Simulation summary

Task: estimate the DFT-HSE06 result for monoclinic O8 Pb2 V3 (space group C2/m).
Answer: net moment 0.23 μB per atom

Task: estimate the DFT-r2SCAN result for NaLaS2 (space group C2/m).
Answer: net moment 0.00 μB per atom

Q: What does r2SCAN+U+rVV10 give for monoclinic F15 Ti4 (space group P21) (remark: the magnetic order is undecided)?
A: The net moment is 0.05 μB per atom.

Task: estimate the DFT-r2SCAN result for tetragonal Fe1 N1 P1 Th1 (space group P4/nmm).
Answer: net moment 0.00 μB per atom

Q: What does DFT-r2SCAN give for tetragonal Cr5 Cu1 S8 (space group I-4m2)?
A: The net moment is 1.07 μB per atom.

Task: estimate the DFT-r2SCAN result for orthorhombic Co4 Hf1 Sc3 (space group Pmmm) (spins alternating (010) planes).
Answer: net moment 0.01 μB per atom

Q: What does DFT-r2SCAN give for monoclinic Bi6 Pd1 Se5 Y12 (space group C2/m)?
A: The net moment is 0.00 μB per atom.

Task: estimate the r2SCAN+U+rVV10 result for hexagonal Cl9 Cs3 Mo2 (space group P63/mmc).
Answer: net moment 0.00 μB per atom

Task: estimate the r2SCAN+U result for BaFe2O4 (space group Cmc21).
Answer: net moment 0.00 μB per atom

Q: What does rMS-RPBEl give for hexagonal Al1 Fe3 Ge2 (space group P6/mmm) (spins ferromagnetic)?
A: The net moment is 0.77 μB per atom.

Task: estimate the mBEEF result for trigonal Co1 Cu2 (space group P-3m1) (+1.5% biaxial strain in the (0001) plane) (remark: doubtful: the run may have ended in a false, metastable or unconverged electronic or spin state).
Answer: net moment 0.57 μB per atom

Q: What does DFT-r2SCAN give for monoclinic Ba1 Hf2 K1 Pb2 S12 Ta1 Ti1 (space group Pm)?
A: The net moment is 0.00 μB per atom.

Q: What does DFT-r2SCAN give for TaWB2 (space group Amm2)?
A: The net moment is 0.00 μB per atom.

Task: estimate the DFT-r2SCAN result for monoclinic C2 O6 Rb1 Sc1 (space group C2/c).
Answer: net moment 0.00 μB per atom

Q: What does r2SCAN+U+rVV10 give for monoclinic Br4 Fe1 Mg1 (space group C2/m)?
A: The net moment is 0.67 μB per atom.

Task: estimate the DFT-r2SCAN result for orthorhombic Sc3 Y1 (space group Imm2).
Answer: net moment 0.67 μB per atom

Task: estimate the r2SCAN+rVV10 result for cubic Cl6 Fr2 Ru1 (space group Fm-3m).
Answer: net moment 0.22 μB per atom

Task: estimate the r2SCAN+rVV10 result for monoclinic C4H10Co2Cs2O12P4 (space group P21/c).
Answer: net moment 0.00 μB per atom

Q: What does DFT-PBEsol give for tetragonal ordered Zr2.5Ti1.5CoAg3 (space group I4mm) (at 5 GPa) (remark: doubtful)?
A: The net moment is 0.07 μB per atom.

Task: estimate the DFT-r2SCAN result for Er3InSe2 (space group Immm) (remark: 4f moments left out).
Answer: net moment 0.00 μB per atom

Q: What does DFT-r2SCAN give for cubic Ta1 W1 (space group Fd-3m)?
A: The net moment is 0.00 μB per atom.

Q: What does DFT-r2SCAN give for tetragonal Fe2 Ga1 V1 (space group P4/mmm)?
A: The net moment is 0.00 μB per atom.

Q: What does DFT-r2SCAN give for Pd5TlSb (space group P4/mmm)?
A: The net moment is 0.00 μB per atom.

Task: estimate the AM05 result for tetragonal Br4 K2 Ni1 (space group I4/mmm).
Answer: net moment 0.05 μB per atom